With HSEsol, we obtain for matlockite-type lead fluorobromide a net magnetic moment of 0.00 μB per formula unit.
With r²SCAN+U, we obtain for CoLa<sub>2</sub>O<sub>6</sub>Pt [No. 14] a total spin moment of 0.00 μB per formula unit.
With r²SCAN+U, we obtain for ZnMnO(AsO4) [Pnma] a net magnetic moment of 4.0 μB/formula unit.
With DFT (r2SCAN), we obtain for Zr2CoSb2 [Pn-3m] a net moment per formula unit of 0.00 μB.